Calculated properties

Compound, Symmetry, Method, Result
AcKSe4Si, #4, r2SCAN+rVV10, unit cell volume (14 atoms) 414.7 Å³
TiMn4Co5, P4/mmm, PBE, unit cell volume 119.9 Å³; number of formula units Z 1; volume per atom 11.99 Å³